At the r2SCAN+rVV10 level, AgCl$_6$IrRb$_2$ (space group Fm$\bar{3}$m) shows a bulk modulus divided by modulus of rigidity of 2.53, a longitudinal acoustic velocity of 3.69 km/s, a S-wave velocity V$_S$ of 1.88 km/s, a mean sound velocity v$_m$ of 2.10 km/s, a Debye temp. of 214 K and a minimum lattice thermal conductivity κ$_{min}$ of 0.48 W/(m·K).